r²SCAN shifted to the HSE06 gap run on K6Si2O7 (space group #14) finished: threshold energy for direct absorption of 1 per micrometer = 6.14 eV, theoretical optical absorption onset relative to E_g = 0.89 eV, threshold energy for direct absorption of 10 per micrometer = 6.85 eV, optical absorption coefficient for vertical transitions at a wavelength of 589 nm = 0.00 per μm, ideal solar conversion efficiency of a 0.5 micron thick PV cell without phonon-assisted absorption = 0.0 %